According to DFT-r2SCAN, Tl2PbMgO6 [R3] has a hole effective mass in the ab plane of 3.0 m0 and a c-axis hole effective mass of 5.2 m0.
At the DFT-r2SCAN level, Na2Fe2OSe2 [I4/mmm] shows a hole effective mass in the ab plane of 3.7 m0.
According to DFT-r2SCAN, BaZn2As2 [P-3m1] has a hole effective mass in the ab plane of 0.29 m0 and a c-axis hole effective mass of 0.62 m0.
At the r2SCAN+U+rVV10 level, FePdBr6 [C2/m] shows a mh* at 6° from [10−1] of 0.28 m0, a mh* at 5° from [101] of 0.93 m0 and a hole effective mass along the b axis of 14 m0.
According to r2SCAN+rVV10, ZnS2O6Cl2 [P-3] has a hole effective mass in the ab plane of 2.7 m0.
At the DFT-r2SCAN level, Zr2N2Se [P63/mmc] shows a hole effective mass in the ab plane of 0.61 m0 and a c-axis hole effective mass of 0.36 m0.
At the r2SCAN+rVV10 level, RbCuSe4 [P212121] shows a hole effective mass along a of 2.5 m0, a hole effective mass along the b axis of 2.8 m0 and a c-axis hole effective mass of 3.0 m0.
According to DFT-r2SCAN, Na2Al2Se3 [C2/m] has a hole effective mass at 3° from the normal to the ab plane of 0.30 m0, a valence-band hole effective mass at an angle of 3° to a of 3.3 m0 and a hole effective mass along the b axis of 3.4 m0.